Simulation summary

Ti3NbB3O13 in R3 / r2SCAN / bulk modulus: 156 GPa
Ca₃HfZr₂N₆ in C2/m, hole carriers / r2SCAN with spin–orbit coupling (remark: The undoped crystal's own electrons and holes change the coefficient by 10 μV/K or more up to 10¹⁸ per cm³ at 900 K, and the second set's often at heavier doping and lower temperature too. Those values hang on the gap, and on giving electrons and holes the same relaxation time. r2SCAN usually makes a gap too narrow. HSE06 gives these bands a gap of 1.38 eV) / Seebeck coefficient at 900 K (doping 1e+18 per cm³): 224 μV/K / Seebeck coefficient at 900 K (doping 1e+19 per cm³): 430 μV/K / Seebeck coefficient at 900 K (doping 1e+20 per cm³): 251 μV/K / Seebeck coefficient at 900 K (doping 1e+21 per cm³): 117 μV/K